Calculated properties

With MGGAC, we obtain for the Mn_V defect (10-fold site) in V3SrO7 (Pmmn) (1 in 12) (remark: doubtful: the run may have ended in a false, metastable or unconverged electronic or spin state) a net magnetic moment of the simulation cell (spin only) of 12.04 μ_B and a largest single-site spin moment (m_max) of 1.055 μ_B.